DFT results

Formula	Space group	Functional	Result
RbKNaBi	#186	r2SCAN+rVV10	cell volume V 325.6 Å³; number of atoms in the cell 8
Mg6CuZn	#139	r2SCAN meta-GGA	cell volume V (16 atoms) 309.6 Å³
V2Si4O13	#5	r2SCAN+U	volume of the conventional unit cell 530.9 Å³; number of formula units Z 2; volume per atom 13.97 Å³
Na2La2Si3O10	#139	PET-OMAD-S (machine-learned potential)	cell volume 367.2 Å³; number of formula units Z 2
Ag2GaAlO4	P-6m2	MACE-MPA-0 (machine-learned potential)	unit-cell volume 192.3 Å³; number of formula units Z 2; volume per atom 12.02 Å³
Cd2HgH6	#71	DFT (PBEsol)	conventional cell volume 201.3 Å³; number of formula units Z 2; volume per atom 11.18 Å³
caesium perchlorate (CsClO4)	#215	HSE06 hybrid DFT	unit-cell volume 135.2 Å³; number of atoms in the cell 6
Hf2Tc3Ir	#194	r2SCAN meta-GGA	volume of the conventional unit cell (Z = 2) 199.3 Å³; volume per atom 16.61 Å³